DFT results

DFT-LDA predicts that Mn3Pd (space group P-4m2) has a magnetisation μ₀M with spins free to rotate of 0.00 T and a stabilization energy of the lowest collinear or noncollinear state relative to the ferromagnet of 372 meV per magnetic atom.
r²SCAN gives Mn3CrO6 (space group Ia-3) a magnetisation μ₀M with spins free to rotate of 0.00 T and a stabilization energy of the lowest collinear or noncollinear state relative to the ferromagnet of 20 meV per magnetic atom.